Calculated properties

* ScPdCuGa (F-43m): r2SCAN meta-GGA absorption cross section per particle volume (C<sub>abs</sub>/V) for a small sphere immersed in water, 400 to 700 nm 23 μm²/μm³, absorption cross section per particle volume (C<sub>abs</sub>/V) for a small sphere immersed in water, 700 to 1350 nm 5.4 μm²/μm³